At the r²SCAN+rVV10 level, SrLaSe₂ in P4/mmm, No. 123 shows a cell volume (4 atoms) of 115.6 Å³.
At the r²SCAN+U+rVV10 level, TiF in R3̄m, No. 166 shows a cell volume (hexagonal axes, 12 atoms) of 160.8 Å³.